Compound; Space group; System; Theory; Remark; Result
film of CoSi(110) on Ag3PO4(110); -; -; r²SCAN+rVV10; this method failed a lab check: work of separation; ideal work of separation 2.06 J/m²
orthorhombic WOF3; P212121, no. 19; -; r²SCAN+U; -; "density of states effective mass for electrons 7.0 m_e; N_C (300 K) 4.6e+20 per cm³; separation between the lowest conduction band and the next one of the same spin 0.61 eV; hole effective mass 21 m_e; hole density-of-states effective mass 13 m_e; effective density of states for holes at T = 300 K 1.1e+21 per cm³"
film of CuPd(110) on Zr-terminated aluminium diboride-type ZrB2(0001); -; -; r²SCAN+rVV10; -; "ideal work of separation 4.61 J/m²; work of adhesion (lesser of the work of separation and twice the metal surface energy) 3.90 J/m²; Young contact angle θ_Y 0 °; film–substrate separation 2.34 Å"
orthorhombic SnGa2Sc6; Immm, no. 71; -; DFT (r2SCAN); -; density of states at the Fermi energy 0.84 per eV per atom
fergusonite yttrium orthoniobate; -; zinc replacing niobium, 1 of 4 replaced; DFT (r2SCAN); -; "a-axis lattice constant 7.032 Å; cell parameter along the b axis 10.98 Å; c-axis lattice parameter 5.103 Å; mean distance between the dopant and its 4 nearest neighbours 1.961 Å; relative change in volume per atom 0.285 %"
triclinic C12H6N2O9Re2; P-1, no. 2; -; r²SCAN+rVV10; -; "hull distance 275 meV/atom; atomization energy per atom 5.61 eV atom⁻¹; calculated density 2.90 g/cm³; ΔE_f with SOC -0.515 eV atom⁻¹"
rhombohedral In4Pd2RhCa; R-3m, no. 166; -; DFT (r2SCAN); -; "interband ε_2 at 0.5 eV 49; interband ε_2 at 0.75 eV 35; interband ε_2 at 1 eV 28; interband ε_2 at 1.25 eV 22; interband ε_2 at 1.5 eV 15; interband ε_2 at 2 eV 12"
AsP5; Cm; sheet, 3 layers; rev-vdW-DF2; -; energy of cleavage 0.49 J/m²